Compound & Space group & Case & Theory & Remark & Result \\
\hline
AgCa2Y & P4mm, #99 & - & WC & - & density of states within about 0.2 eV of the Fermi energy 1.095 states/eV per atom; average band velocity magnitude at E_F 2.495 10⁵ m/s \\
CuPdRhSc & Pmmm, #47 & - & PET-OMat-S (machine-learned potential) & - & lowest optical phonon frequency at Γ (imaginary shown as negative) 135.7 1/cm \\
Ge3SiTi4 & P21/m, #11 & T = 300 K & DFT (r2SCAN) & - & third-order force as a percentage of the second-order force for classical thermal displacements 14; percentage contribution of four-phonon processes to the scattering of heat-carrying phonons 3; wave-like tunneling share of κ_L in percent 3 \\
P2PdRb2 & Cmcm, #63 & - & DFT (PBEsol) & doubtful & mean electronic dielectric constant ε_∞ 7.224; long-wavelength refractive index n_∞ averaged over polarisation directions 2.688 \\
BaPbGeO4 & P212121 & at 600 K & DFT (r2SCAN) & - & median free path of the heat carriers 13 nm; median v_g of heat-carrying phonons 1.7 km s⁻¹; median relaxation time of heat-carrying phonons 6.5 ps \\
O13Sc2Se5 & P-1, #2 & - & r2SCAN+rVV10 & - & layer thickness z_max − z_min from atomic coordinates 10.27 angstrom; interlayer spacing in the crystal 10.24 angstrom; shortest interlayer contact 2.84 angstrom \\
carbon (C) & Fd-3m, #227 & B–N complex (B_{C}–N_{C}) & hybrid DFT (HSE06) & - & spin magnetic moment in the 0 charge state 0 μ_B; spin magnetic moment in the -1 charge state 1 μ_B \\
Zr3Nb5Si8 & Pm & - & WC & - & density of states within about 0.4 eV of the Fermi energy 0.497 states/eV per atom \\